First-principles data

Formula; Symmetry; Method; Result
CoRh2Pt; #119; PBEsol+DMFT; Sommerfeld coefficient γ 37.856 mJ/(mol K²)
W5AuBi; #156; PET-MAD, harmonic, on a structure that the potential relaxed and DFT didn't; "ω_upper/ω_lower of the lowest phonon gap (MLIP, 1 if none) 1; vibrational zero-point energy calculated with a machine learning force field 23.7 meV atom⁻¹; vibrational entropy at 298 K from a machine-learning potential 280.0 J/(mol K)"